- ScCoBC (Pm), Pm ordering, 33% unlike pairs: AM05 (remark: doubtful: it includes the strain energy of another functional's geometry) formation energy from the elements -0.3 eV/atom
- TlInS2 (R-3m): r2SCAN formation energy from the elements -0.7 eV/atom